DFT results

r²SCAN+rVV10 gives Ba4As3 [I-43d] a unit cell volume of 974.1 Å³ and a number of atoms in the cell of 28.
PET-OMat-S (machine-learned potential) predicts that B8 Mn1 V5 [C2, No. 5] has a unit-cell volume of 235.8 Å³ and a number of atoms in the cell of 28.
r2SCAN meta-GGA gives Hf3 In1 P1 [Cmcm, No. 63] a unit cell volume (20 atoms) of 414.4 Å³.
r2SCAN meta-GGA gives In1 N2 Ti3 [P63/mmc, No. 194] a conventional cell volume (Z = 2) of 152.0 Å³ and a volume per atom of 12.67 Å³.
SevenNet-0 (machine-learned potential) gives Ga1 In3 Se2 Te2 [C2, No. 5] a volume of the conventional unit cell of 489.7 Å³ and a number of atoms in the cell of 16.
SCAN+rVV10 predicts that As1 P1 Ru1 [P2/m, No. 10] has a volume of the conventional unit cell (Z = 2) of 92.59 Å³.
MACE-MPA-0 (machine-learned potential) predicts that As1 Bi4 [I4/mmm, No. 139] (remark: doubtful: it relaxed to a cell whose proportions differ from the given one's by over 8%) has a unit cell volume (10 atoms) of 294.7 Å³.
r2SCAN meta-GGA gives Ge1 La2 Pt1 [Amm2, No. 38] a volume of the unit cell of 211.8 Å³ and a number of formula units Z of 2.
r²SCAN+rVV10 gives HfSbSe4 [C2/m] a conventional cell volume (Z = 2) of 315.8 Å³ and a volume per atom of 26.32 Å³.
r2SCAN meta-GGA gives B2O3 [I213] a conventional cell volume (Z = 4) of 310.8 Å³.
DFT (PBEsol) gives Al8 Ca1 Cd1 O14 [C2, No. 5] a unit-cell volume (48 atoms) of 590.7 Å³ and a volume per atom of 12.31 Å³.
r2SCAN meta-GGA predicts that ZnGa2SiN4 [Pmn21] has a volume of the conventional unit cell of 173.3 Å³ and a number of atoms in the cell of 16.
MACE-MPA-0 (machine-learned potential) gives As2 O2 S3 Sr2 [C2/m, No. 12] a unit cell volume (18 atoms) of 376.6 Å³ and a volume per atom of 20.92 Å³.
rSCAN gives Br2 Cl1 K3 [P-3m1, No. 164] a unit cell volume of 205.1 Å³ and a number of formula units Z of 1.
DFT (PBEsol) gives Ir1 Mn2 Pt1 Sn2 [P-4m2, No. 115] a volume of the conventional unit cell (6 atoms) of 113.0 Å³ and a volume per atom of 18.84 Å³.
PET-MAD-S 1.6+D3(BJ) (machine-learned potential) gives dilithium oxide [Fm-3m, No. 225] a unit-cell volume of 92.81 Å³ and a number of atoms in the cell of 12.
PET-OMAD-S (machine-learned potential) gives anti-Ruddlesden-Popper Ca4Sb2O a conventional cell volume of 346.8 Å³, a number of atoms in the cell of 14 and a volume per atom of 24.77 Å³.
r2SCAN meta-GGA gives Fe1 Ta5 [C2/m, No. 12] a volume of the conventional unit cell of 202.1 Å³ and a number of formula units Z of 2.
PET-MAD-S 1.6 (machine-learned potential) gives Bi1 Ge2 Na2 Sb1 Te6 [Cm, No. 8] a cell volume (24 atoms) of 734.5 Å³.
r2SCAN meta-GGA predicts that LaCu2Al2 [I4/mmm] has a unit cell volume of 186.4 Å³ and a number of atoms in the cell of 10.
r²SCAN+rVV10 gives In3 Te5 Tl1 [R32, No. 155] a conventional cell volume (hexagonal axes) of 3858 Å³ and a number of atoms in the cell of 108.
HSE06 hybrid DFT predicts that MoWGe4 [Cmmm] has a cell volume V of 178.7 Å³ and a number of formula units Z of 2.
r2SCAN meta-GGA gives Ba1 Cd1 F1 P1 [P4/nmm, No. 129] a unit-cell volume of 179.9 Å³ and a number of formula units Z of 2.
SevenNet-l3i5 (machine-learned potential) gives ZrPtO4 [I41md] a unit cell volume of 298.8 Å³ and a number of formula units Z of 4.
r2SCAN meta-GGA gives Al1 Co1 Fe1 [P3m1, No. 156] a unit cell volume of 69.78 Å³, a number of atoms in the cell of 6 and a volume per atom of 11.63 Å³.
r²SCAN+rVV10 gives Ag6Pd [R-3] a volume of the conventional unit cell (hexagonal axes, 21 atoms) of 347.4 Å³.
r²SCAN+rVV10 predicts that I6 In1 Sr1 Tl2 [R3, No. 146] has a conventional cell volume (hexagonal axes) of 1329 Å³, a number of atoms in the cell of 30 and a volume per atom of 44.30 Å³.
PET-MAD-S 1.6 (machine-learned potential) predicts that Hf5 Si3 Zr1 [Amm2, No. 38] has a volume of the conventional unit cell (Z = 2) of 341.8 Å³ and a volume per atom of 18.99 Å³.
MACE-MPA-0 (machine-learned potential) predicts that Mg4 O6 Pd1 [R-3c, No. 167] has a conventional cell volume (hexagonal axes, 66 atoms) of 734.7 Å³ and a volume per atom of 11.13 Å³.
r2SCAN meta-GGA gives Bi1 In6 Pt3 [Cm, No. 8] a cell volume (Z = 2) of 482.9 Å³.
DFT (PBE) predicts that NaLi3GeO4 [Ama2] has a cell volume V of 389.2 Å³ and a number of atoms in the cell of 36.
r2SCAN meta-GGA gives Ba15Be4O12Te7 [P-3m1] a cell volume V of 1089 Å³ and a number of formula units Z of 1.